Simulation summary

r²SCAN gives tetragonal CuIrLaGe<sub>2</sub> (#119) a unit cell volume (Z = 2) of 185.9 Å³.
r²SCAN predicts that MgCoB4 (Pbam) has a volume of the conventional unit cell of 201.4 Å³, a number of formula units Z of 4 and a volume per atom of 8.390 Å³.
HSE predicts that ZnHg3Se4 (Amm2) has a volume of the conventional unit cell of 443.6 Å³ and a number of atoms in the cell of 16.
r²SCAN gives cubic ZrYBa<sub>2</sub>O<sub>6</sub> (#225) a volume of the conventional unit cell of 642.0 Å³, a number of atoms in the cell of 40 and a volume per atom of 16.05 Å³.
vdW-DF2 gives rhombohedral AuBa<sub>2</sub>O<sub>2</sub>Br (#166) a unit cell volume (hexagonal axes, 18 atoms) of 522.7 Å³.
r2SCAN+rVV10 predicts that monoclinic SbNS (#14) has a volume of the unit cell of 364.9 Å³ and a number of formula units Z of 4.
GGA-PBEsol gives hexagonal CdTe (cadmium telluride) (#181) a unit-cell volume of 182.3 Å³ and a number of formula units Z of 3.
GGA-PBE gives cubic InMnAu<sub>2</sub> (#225) a volume of the unit cell (16 atoms) of 292.3 Å³ and a volume per atom of 18.27 Å³.
SevenNet-0 (machine-learned potential) predicts that iron triantimonide skutterudite has a cell volume (32 atoms) of 763.2 Å³.
GGA-PBEsol predicts that orthorhombic InGa<sub>2</sub>AsSb<sub>2</sub> (#44) has a unit cell volume of 340.6 Å³, a number of atoms in the cell of 12 and a volume per atom of 28.39 Å³.
GGA-PBEsol gives tetragonal VGeO<sub>4</sub> (#82) a unit cell volume (12 atoms) of 219.6 Å³.
r2SCAN+rVV10 gives Ag6GeO4(SeO4) (I41/amd) a unit-cell volume (Z = 4) of 899.8 Å³.
rev-vdW-DF2 gives ZrAgBi (P4/nmm) a cell volume (6 atoms) of 140.5 Å³ and a volume per atom of 23.42 Å³.
GGA-PBEsol predicts that CsCl-type AgLa (#221) has a unit cell volume of 52.84 Å³ and a number of formula units Z of 1.
mBEEF predicts that orthorhombic In<sub>3</sub>Pd<sub>2</sub>RhY<sub>2</sub>La (#38) has a volume of the unit cell (18 atoms) of 400.6 Å³.
r²SCAN predicts that Fe3AlGe2 (P4/mmm) has a unit-cell volume of 69.00 Å³ and a number of atoms in the cell of 6.